DFT results

Within r2SCAN with spin–orbit coupling, p-type carriers in CuHg<sub>2</sub>AlS<sub>4</sub> (#82) (remark: The undoped crystal's own electrons and holes change the coefficient by 10 μV/K or more up to 10¹⁹ per cm³ at 600 K and up to 10²⁰ at 900 K, and the second set's often at heavier doping and lower temperature too. Those values, of which some even have their sign reversed, hang on the gap, and on giving electrons and holes the same relaxation time. r2SCAN usually makes a gap too narrow. HSE06 gives these bands a gap of 1.33 eV) is found to have a Seebeck coefficient at 300 K (doping 1e+18 per cm³) of 606 μV/K, a Seebeck coefficient at 300 K (doping 1e+19 per cm³) of 412 μV/K, a Seebeck coefficient at 300 K (doping 1e+20 per cm³) of 238 μV/K and a Seebeck coefficient at 300 K (doping 1e+21 per cm³) of 103 μV/K.
P-type conduction in layered CoLiO₂ (R-3m) was studied in HSE06 with spin–orbit coupling, where its Seebeck coefficient at 300 K (doping 1e+18 per cm³) equals 783 μV/K, its Seebeck coefficient at 300 K (doping 1e+19 per cm³) equals 585 μV/K, its Seebeck coefficient at 300 K (doping 1e+20 per cm³) equals 386 μV/K and its Seebeck coefficient at 300 K (doping 1e+21 per cm³) equals 189 μV/K.
P-type carriers in LaOBr (#129) was studied in HSE06 with spin–orbit coupling, where its Seebeck coefficient at 300 K (doping 1e+18 per cm³) equals 567 μV/K, its Seebeck coefficient at 300 K (doping 1e+19 per cm³) equals 374 μV/K, its Seebeck coefficient at 300 K (doping 1e+20 per cm³) equals 210 μV/K and its Seebeck coefficient at 300 K (doping 1e+21 per cm³) equals 89 μV/K.
Within HSE06 with spin–orbit coupling, conduction electrons in ordered Cs<sub>0.5</sub>Li<sub>0.5</sub>NH<sub>2</sub>SO<sub>3</sub> (#2) is found to have a Seebeck coefficient at 300 K (doping 1e+18 per cm³) of -410 μV/K, a Seebeck coefficient at 300 K (doping 1e+19 per cm³) of -219 μV/K and a Seebeck coefficient at 300 K (doping 1e+20 per cm³) of -71 μV/K.
Within HSE06 with spin–orbit coupling, p-type carriers in AgBiS<sub>2</sub> (#166) is found to have a Seebeck coefficient at 300 K (doping 1e+18 per cm³) of 569 μV/K, a Seebeck coefficient at 300 K (doping 1e+19 per cm³) of 373 μV/K, a Seebeck coefficient at 300 K (doping 1e+20 per cm³) of 195 μV/K and a Seebeck coefficient at 300 K (doping 1e+21 per cm³) of 72 μV/K.
Within r2SCAN with spin–orbit coupling, p-type carriers in ZnGaSnSb<sub>3</sub> (#44) (remark: The undoped crystal's own electrons and holes change the coefficient by 10 μV/K or more up to 10¹⁹ per cm³ at 300 K, up to 10²⁰ at 600 K and up to 10²⁰ at 900 K, and the second set's often at heavier doping and lower temperature too. Those values, of which some even have their sign reversed, hang on the gap, and on giving electrons and holes the same relaxation time. r2SCAN can close a real gap) is found to have a Seebeck coefficient at 300 K (doping 1e+18 per cm³) of -52 μV/K, a Seebeck coefficient at 300 K (doping 1e+19 per cm³) of 107 μV/K and a Seebeck coefficient at 300 K (doping 1e+20 per cm³) of 71 μV/K.
Electrons in LiScSiO4 (Pnma) was studied in HSE06 with spin–orbit coupling, where its Seebeck coefficient at 300 K (doping 1e+18 per cm³) equals -571 μV/K, its Seebeck coefficient at 300 K (doping 1e+19 per cm³) equals -375 μV/K, its Seebeck coefficient at 300 K (doping 1e+20 per cm³) equals -196 μV/K and its Seebeck coefficient at 300 K (doping 1e+21 per cm³) equals -99 μV/K.
Electrons in TbCl2F (C2/c) was studied in r2SCAN with spin–orbit coupling, where its Seebeck coefficient at 300 K (doping 1e+18 per cm³) equals -669 μV/K, its Seebeck coefficient at 300 K (doping 1e+19 per cm³) equals -471 μV/K, its Seebeck coefficient at 300 K (doping 1e+20 per cm³) equals -277 μV/K and its Seebeck coefficient at 300 K (doping 1e+21 per cm³) equals -102 μV/K.